At the r²SCAN level, Co6CuGa5 in Immm shows a log moment slope with log volume of 3.67 and a hydrostatic bulk modulus of 158 GPa.